Simulation summary

formula; space group; system; theory; remark; magnetization M [μB/atom]; measured
hexagonal CrH; P6₃/mmc; -; DFT-PBEsol; -; 0.00; -
Mn₄Co₂SiGe; P-4m2; -; DFT (LDA); -; 0.75; -
Ba₇SbS₅; Cmcm; -; r2SCAN+rVV10; -; 0.07; -
Sc₂CoGeSi; C2/m; -; DFT-r2SCAN; the magnetic order is undecided; 0.00; -
Cs₃CaCe₃S₈; R-3m; -; r2SCAN+rVV10; -; 0.00; -
Ba₃La₃Cu₆O₁₄; Fmm2; -; DFT-r2SCAN; -; 0.00; -
Pb₃VCl₈; C222; -; r2SCAN+U+rVV10; -; 0.25; -
VSn4; I-42m; -; DFT-r2SCAN; -; 0.00; -
cubic BaZrO₃; Pm-3m; -; r2SCANh; -; 0.00; -
CuRh₂Te₄; Fd-3m; -; DFT-r2SCAN; -; 0.00; -
VWO₅; P1; -; DFT-HSE06; -; 0.14; -
TbIr₂Si₂; P4/nmm; -; DFT-PBEsol; -; 1.21; -
PdF3; P321; -; DFT-r2SCAN; -; 0.08; PdF3 (LiSbF6 type, R-3): saturation moment per atom 0.225 μB (4.2 K, magnetization vs 1/H)
La3FeBi; R3m; -; r2SCAN+rVV10; -; 0.00; -
FeCoAl4O8; F-43m; on the lattice of CdCoAl4O8; DFT-HSE06; -; 0.50; -
CaAu₃BiF₂; P-4m2; -; DFT-r2SCAN; -; 0.00; -
NaZr₂N₃; P6₃/mmc; -; DFT-r2SCAN; -; 0.00; -
Y₁₂Ga₃O₅; Ia-3d; -; DFT-r2SCAN; -; 0.00; -
rock-salt MgSe; Fm-3m; -; HSE06+D3; -; 0.00; -
KGd₂NbO₆; C2/m; -; DFT-r2SCAN; -; 0.00; -
La16SnSi11; P-4; -; DFT-r2SCAN; -; 0.00; -
Sr₂NBr; R-3m; -; DFT-r2SCAN; -; 0.00; -
CsTlCo₂Br₆; C2/c; -; r2SCAN+U+rVV10; -; 0.00; -
Ag₂SiF₆; C2/m; -; DFT-r2SCAN; -; 0.00; -
TaSe₃; P2₁/m; -; r2SCAN+rVV10; -; 0.00; -
rhombohedral Bi; -; -; r2SCAN+rVV10; -; 0.00; -
Sc₅Tl₄; P6₃/mcm; -; DFT-r2SCAN; the magnetic order is undecided; 0.10; -
V₅Te₈; C2/m; -; r2SCAN+rVV10; -; 0.71; -
Li6Ni5O10; P-1; -; r2SCAN+U; -; 0.29; -
RbMgUCl₆; P-31c; -; r2SCAN+U; -; 0.33; -
Ba₄CePu₃O₁₂; Cm; -; r2SCAN+U; -; 0.60; -
CrN; I4/mmm; -3% uniaxial strain along [100]; PBEsol+SOC; -; 0.00; -